compound	space group	method	remark	result
rhombohedral Ga6AsP5	R3, #146	DFT-PBEsol	-	unit cell volume (hexagonal axes, 36 atoms) 736.8 Å³; volume per atom 20.47 Å³
Mg3Rh5P2	P4/mbm	DFT-r2SCAN	-	unit cell volume 295.2 Å³; number of formula units Z 2
tetragonal SrTlAlSe4	P4/nbm, #125	MACE-MPA-0 (machine-learned potential)	-	unit-cell volume (14 atoms) 428.5 Å³
orthorhombic CaFeSi2	Cmcm, #63	DFT-PBEsol	-	unit cell volume 266.4 Å³; number of formula units Z 4
tetragonal Ga2GeS	I-42d, #122	BEEF-vdW	-	unit-cell volume 376.7 Å³; number of atoms in the cell 16; volume per atom 23.55 Å³
coloradoite (HgTe)	-	r2SCAN+SOC	-	unit-cell volume (8 atoms) 282.9 Å³
trigonal ZrMo2SiC4	P3m1, #156	HSE12	-	cell volume (8 atoms) 101.3 Å³
cubic NiPt	Pm-3m, #221	LAK	-	volume of the unit cell 27.13 Å³; number of atoms in the cell 2
trigonal Co2NiBe3	P-3m1, #164	DFT-r2SCAN	-	unit cell volume 51.18 Å³; number of atoms in the cell 6
monoclinic Sn3Ge5S4Se4	Pm, #6	rev-vdW-DF2	-	volume of the unit cell 378.2 Å³; number of formula units Z 1; volume per atom 23.64 Å³
Nd2O3	P-3m1	DFT-r2SCAN	doubtful: the cell isn't fully relaxed	cell volume V 75.86 Å³; number of atoms in the cell 5
hexagonal HNiOCl	P63mc, #186	DFT-HSE06	-	cell volume V 102.3 Å³; number of atoms in the cell 8
monoclinic Ga4N3P	Cm, #8	r2SCAN+D3(BJ)-ATM	-	unit cell volume (16 atoms) 212.4 Å³
TlNiS	I41/a	r2SCAN+rVV10	-	volume of the conventional unit cell 931.7 Å³; number of formula units Z 16
hexagonal CaAl2Bi2	P63/mmc, #194	DFT-PBEsol	-	unit cell volume 298.6 Å³; number of atoms in the cell 10; volume per atom 29.86 Å³
hexagonal YAlO3	P63/mmc	DFT-PBEsol	-	unit cell volume (Z = 2) 116.9 Å³